DFT results

Task: estimate the r2SCAN+rVV10 result for Rb2CeUTe4 (space group #10).
Answer: electrons per atom (filled shells, Rb 4p) 6.0, band centre from the valence band top (filled shells, Rb 4p) -12.15 eV, electrons per atom (filled shells, Ce 5d) 1.8, electrons per atom (filled shells, Ce 4f) 1.2, band centre from the valence band top (filled shells, Ce 4f) -0.65 eV and electrons per atom (filled shells, U 6d) 1.9

Task: estimate the r2SCAN result for Ta6V3Fe3C2 (space group Imm2).
Answer: electrons per atom (filled shells, Ta 5d) 4.0, band centre from the Fermi level (filled shells, Ta 5d) -2.65 eV, electrons per atom (filled shells, V 3d) 3.9, band centre from the Fermi level (filled shells, V 3d) -1.75 eV, electrons per atom (filled shells, Fe 3d) 6.7 and band centre from the Fermi level (filled shells, Fe 3d) -2.57 eV

Task: estimate the r2SCAN result for SrNiAsH (space group #129).
Answer: electrons per atom (filled shells, Ni 3d) 8.9, band centre from the Fermi level (filled shells, Ni 3d) -2.21 eV, electrons per atom (filled shells, As 4s) 1.7, band centre from the Fermi level (filled shells, As 4s) -11.67 eV, electrons per atom (filled shells, As 4p) 4.1 and band centre from the Fermi level (filled shells, As 4p) -3.73 eV

Q: What does r2SCAN+rVV10 give for TlNpSe2F (space group #11)?
A: The electrons per atom (filled shells, Np 5f) is 3.9, the band centre from the valence band top (filled shells, Np 5f) is -0.81 eV, the electrons per atom (filled shells, Se 4p) is 4.4, the band centre from the valence band top (filled shells, Se 4p) is -1.67 eV, the electrons per atom (filled shells, F 2p) is 5.4 and the band centre from the valence band top (filled shells, F 2p) is -5.11 eV.

Q: What does r2SCAN give for CaIrIn2Ga2 (space group Pmma)?
A: The electrons per atom (filled shells, Ir 5d) is 8.1, the band centre from the Fermi level (filled shells, Ir 5d) is -3.03 eV, the electrons per atom (filled shells, In 5s) is 1.1, the band centre from the Fermi level (filled shells, In 5s) is -5.74 eV, the electrons per atom (filled shells, In 5p) is 2.3 and the band centre from the Fermi level (filled shells, In 5p) is -2.90 eV.

Q: What does r2SCAN+rVV10 give for Y2Te (space group Pnma)?
A: The electrons per atom (filled shells, Y 4d) is 2.2, the band centre from the Fermi level (filled shells, Y 4d) is -1.70 eV, the electrons per atom (filled shells, Te 5s) is 1.6, the band centre from the Fermi level (filled shells, Te 5s) is -12.58 eV, the electrons per atom (filled shells, Te 5p) is 4.4 and the band centre from the Fermi level (filled shells, Te 5p) is -4.36 eV.

Q: What does r2SCAN+U give for Cs2Fe2P3O8F7 (space group Aea2)?
A: The electrons per atom (filled shells, O 2p) is 5.1, the band centre from the valence band top (filled shells, O 2p) is -2.77 eV, the electrons per atom (filled shells, F 2p) is 5.6 and the band centre from the valence band top (filled shells, F 2p) is -4.11 eV.

Q: What does r2SCAN give for Mg3Al13 (space group #38)?
A: The electrons per atom (filled shells, Al 3p) is 2.2 and the band centre from the Fermi level (filled shells, Al 3p) is -4.04 eV.

Task: estimate the r2SCAN+rVV10 result for C12H28BrN (space group I-4).
Answer: electrons per atom (filled shells, C 2p) 3.1, band centre from the valence band top (filled shells, C 2p) -4.96 eV, electrons per atom (filled shells, H 1s) 0.7, band centre from the valence band top (filled shells, H 1s) -5.21 eV, electrons per atom (filled shells, N 2p) 2.6 and band centre from the valence band top (filled shells, N 2p) -6.54 eV

Q: What does r2SCAN give for V3Fe (space group #123)?
A: The electrons per atom (filled shells, V 3d) is 4.0, the band centre from the Fermi level (filled shells, V 3d) is -1.59 eV, the electrons per atom (filled shells, Fe 3d) is 6.8 and the band centre from the Fermi level (filled shells, Fe 3d) is -2.40 eV.

Task: estimate the r2SCAN+rVV10 result for K2BaSnTe4 (space group #121).
Answer: electrons per atom (filled shells, Sn 5p) 2.3, electrons per atom (filled shells, Te 5s) 1.8, band centre from the valence band top (filled shells, Te 5s) -10.11 eV, electrons per atom (filled shells, Te 5p) 4.9 and band centre from the valence band top (filled shells, Te 5p) -1.41 eV

Q: What does r2SCAN give for CsKMgF4 (space group #107)?
A: The electrons per atom (filled shells, Cs 5p) is 5.9, the band centre from the valence band top (filled shells, Cs 5p) is -4.72 eV, the electrons per atom (filled shells, K 3p) is 6.0, the band centre from the valence band top (filled shells, K 3p) is -10.24 eV, the electrons per atom (filled shells, F 2p) is 5.8 and the band centre from the valence band top (filled shells, F 2p) is -1.14 eV.

Q: What does r2SCAN+U give for Zn3Ni5Fe16O32 (space group #1)?
A: The electrons per atom (filled shells, O 2p) is 5.2 and the band centre from the valence band top (filled shells, O 2p) is -3.55 eV.

Task: estimate the r2SCAN result for CuNi2Co3S8 (space group R3m).
Answer: electrons per atom (filled shells, S 3p) 4.5 and band centre from the Fermi level (filled shells, S 3p) -4.28 eV

Task: estimate the r2SCAN+rVV10 result for Ba2ScInTe5 (space group #36).
Answer: electrons per atom (filled shells, Ba 5p) 6.0, band centre from the valence band top (filled shells, Ba 5p) -13.04 eV, electrons per atom (filled shells, Sc 3d) 1.6, band centre from the valence band top (filled shells, Sc 3d) -1.81 eV, electrons per atom (filled shells, In 5s) 1.1 and band centre from the valence band top (filled shells, In 5s) -6.11 eV

Task: estimate the r2SCAN result for SnF4 (space group I41/amd).
Answer: electrons per atom (filled shells, Sn 5s) 0.6, band centre from the valence band top (filled shells, Sn 5s) -5.63 eV, electrons per atom (filled shells, Sn 5p) 0.7, band centre from the valence band top (filled shells, Sn 5p) -3.30 eV, electrons per atom (filled shells, F 2p) 5.6 and band centre from the valence band top (filled shells, F 2p) -1.63 eV

Q: What does r2SCAN give for La6PdGa3 (space group #58)?
A: The electrons per atom (filled shells, Ga 4s) is 1.2, the band centre from the Fermi level (filled shells, Ga 4s) is -5.63 eV, the electrons per atom (filled shells, Ga 4p) is 2.1 and the band centre from the Fermi level (filled shells, Ga 4p) is -1.12 eV.

Task: estimate the r2SCAN result for Ca2Si5N8 (space group #4).
Answer: electrons per atom (filled shells, Si 3p) 1.1, band centre from the valence band top (filled shells, Si 3p) -5.02 eV, electrons per atom (filled shells, N 2p) 4.6 and band centre from the valence band top (filled shells, N 2p) -3.32 eV

Q: What does r2SCAN give for GaVO4 (space group #30)?
A: The electrons per atom (filled shells, O 2p) is 4.8 and the band centre from the valence band top (filled shells, O 2p) is -2.63 eV.

Q: What does r2SCAN+rVV10 give for C14H22Cl4N4 (space group P-1)?
A: The electrons per atom (filled shells, Cl 3p) is 5.7 and the band centre from the valence band top (filled shells, Cl 3p) is -0.42 eV.

Q: What does r2SCAN give for HoNi4Cd (space group #216)?
A: The electrons per atom (filled shells, Ho 5d) is 2.7, the band centre from the Fermi level (filled shells, Ho 5d) is -2.67 eV, the electrons per atom (filled shells, Ni 3d) is 8.9, the band centre from the Fermi level (filled shells, Ni 3d) is -1.74 eV, the electrons per atom (filled shells, Cd 4d) is 9.9 and the band centre from the Fermi level (filled shells, Cd 4d) is -9.14 eV.

Q: What does r2SCAN give for GdIr3B2 (space group #191)?
A: The electrons per atom (filled shells, Gd 5d) is 2.2, the band centre from the Fermi level (filled shells, Gd 5d) is -3.22 eV, the electrons per atom (filled shells, Gd 4f) is 7.1, the band centre from the Fermi level (filled shells, Gd 4f) is -5.23 eV, the electrons per atom (filled shells, Ir 5d) is 7.8 and the band centre from the Fermi level (filled shells, Ir 5d) is -4.08 eV.

Q: What does r2SCAN give for SrCu2GeSe4 (space group #40)?
A: The electrons per atom (filled shells, Cu 3d) is 9.8, the band centre from the valence band top (filled shells, Cu 3d) is -2.05 eV, the electrons per atom (filled shells, Ge 4s) is 1.3, the band centre from the valence band top (filled shells, Ge 4s) is -10.16 eV, the electrons per atom (filled shells, Ge 4p) is 2.2 and the electrons per atom (filled shells, Se 4p) is 4.8.

Task: estimate the r2SCAN result for Ni8PdP2 (space group #2).
Answer: electrons per atom (filled shells, Ni 3d) 8.9, band centre from the Fermi level (filled shells, Ni 3d) -2.02 eV, electrons per atom (filled shells, Pd 4d) 9.4, band centre from the Fermi level (filled shells, Pd 4d) -2.95 eV, electrons per atom (filled shells, P 3p) 3.7 and band centre from the Fermi level (filled shells, P 3p) -6.01 eV

Task: estimate the r2SCAN result for Ba2Ag2ZnO2Se2 (space group #139).
Answer: electrons per atom (filled shells, O 2p) 5.3, band centre from the valence band top (filled shells, O 2p) -2.28 eV, electrons per atom (filled shells, Se 4p) 5.1 and band centre from the valence band top (filled shells, Se 4p) -2.36 eV

Q: What does r2SCAN+rVV10 give for ScPSe3S (space group #2)?
A: The electrons per atom (filled shells, Sc 3d) is 1.6, the band centre from the valence band top (filled shells, Sc 3d) is -2.12 eV, the electrons per atom (filled shells, P 3p) is 2.9, the electrons per atom (filled shells, Se 4p) is 4.5, the band centre from the valence band top (filled shells, Se 4p) is -2.13 eV and the electrons per atom (filled shells, S 3p) is 4.6.

Q: What does r2SCAN give for Ca2MnPd3Sb4 (space group #115)?
A: The electrons per atom (filled shells, Mn 3d) is 5.5, the band centre from the Fermi level (filled shells, Mn 3d) is -3.36 eV, the electrons per atom (filled shells, Pd 4d) is 9.4, the band centre from the Fermi level (filled shells, Pd 4d) is -3.28 eV, the electrons per atom (filled shells, Sb 5s) is 1.7 and the band centre from the Fermi level (filled shells, Sb 5s) is -9.68 eV.

Q: What does r2SCAN give for Y6SnS5 (space group #12)?
A: The electrons per atom (filled shells, Y 4d) is 2.1, the electrons per atom (filled shells, Sn 5s) is 1.3, the band centre from the Fermi level (filled shells, Sn 5s) is -7.86 eV, the electrons per atom (filled shells, Sn 5p) is 3.2, the band centre from the Fermi level (filled shells, Sn 5p) is -2.02 eV and the electrons per atom (filled shells, S 3p) is 4.7.

Q: What does r2SCAN give for Sr2Zn4Ga3Ge (space group #115)?
A: The electrons per atom (filled shells, Ge 4s) is 1.7, the band centre from the Fermi level (filled shells, Ge 4s) is -8.30 eV, the electrons per atom (filled shells, Ge 4p) is 3.4 and the band centre from the Fermi level (filled shells, Ge 4p) is -2.96 eV.

Task: estimate the r2SCAN result for LaMg4Ni2 (space group #65).
Answer: electrons per atom (filled shells, La 5d) 2.5, band centre from the Fermi level (filled shells, La 5d) -2.07 eV, electrons per atom (filled shells, La 4f) 0.2, band centre from the Fermi level (filled shells, La 4f) -1.43 eV, electrons per atom (filled shells, Ni 3d) 9.0 and band centre from the Fermi level (filled shells, Ni 3d) -1.67 eV

Q: What does r2SCAN+rVV10 give for Rb2LaPaS4 (space group #10)?
A: The electrons per atom (filled shells, Pa 5f) is 1.9, the band centre from the Fermi level (filled shells, Pa 5f) is -1.03 eV, the electrons per atom (filled shells, S 3p) is 4.7 and the band centre from the Fermi level (filled shells, S 3p) is -4.03 eV.

Q: What does r2SCAN give for LaRhSi2 (space group #63)?
A: The electrons per atom (filled shells, Si 3p) is 2.8 and the band centre from the Fermi level (filled shells, Si 3p) is -3.20 eV.